Formula  Space group  Functional  Unit cell volume (24 atoms) [Å³]  Volume per atom [Å³]
HoRh2  Fd-3m  OFR2  409.7  17.07